* BaLa₅S₈ in #82: HSE06 volume of the unit cell (28 atoms) 684.1 Å³
* HfPtS4 in P2/m: r2SCAN+D3(BJ) unit cell volume 122.9 Å³, number of atoms in the cell 6
* Ag₂CuSbS₄ in #121: WC cell volume V 354.4 Å³, number of atoms in the cell 16, volume per atom 22.15 Å³
* CaHg₂B₆O₁₂ in #2: HSE06 conventional cell volume (21 atoms) 264.4 Å³
* Ba₃Tm₄O₉ in #155: PBE volume of the unit cell (hexagonal axes, Z = 3) 799.7 Å³, volume per atom 16.66 Å³
* ZnSnN₂ in #115: r2SCAN+rVV10 conventional cell volume (Z = 1) 53.44 Å³
* ScGeSbTe₄ in #160: r2SCAN+rVV10 volume of the unit cell (hexagonal axes) 632.3 Å³, number of formula units Z 3, volume per atom 30.11 Å³
* Sr₂RhTaO₆ in #14: r²SCAN unit-cell volume (Z = 2) 250.4 Å³
* Sr₂AgBi in #225: PBEsol unit cell volume (Z = 4) 495.2 Å³
* MnNi₆GeTe in #38: r2SCAN+rVV10 unit-cell volume (36 atoms) 480.2 Å³, volume per atom 13.34 Å³
* ZrPd₆Ge₃Si₃ in #187: PET-OMat-S (machine-learned potential) cell volume V (13 atoms) 210.9 Å³
* AgCuIn₂S₄ in #82: MACE-MPA-0 (machine-learned potential) cell volume V (16 atoms) 377.1 Å³, volume per atom 23.57 Å³
* Ag₃Pd₃GaSb in #160: PBEsol volume of the conventional unit cell (hexagonal axes) 396.7 Å³, number of atoms in the cell 24
* NaCl-type GaN: AM05 unit cell volume (Z = 4) 75.26 Å³
* Tl4Ba3O9 in R3: r²SCAN volume of the unit cell (hexagonal axes, 48 atoms) 815.5 Å³
* KTlIn₂TeSe₃ in #4: r2SCAN+rVV10 conventional cell volume 467.5 Å³, number of formula units Z 2